Within r²SCAN, rhombohedral intermetallic YCoNi2 (space group R-3m) is found to have a volume of 14 Å³ per atom.

rhombohedral intermetallic CoCu3 (space group R-3m) (-4.5% (11-20) biaxial strain) was studied in MACE-MPA-0 (machine-learned potential), where its volume equals 11 Å³ per atom.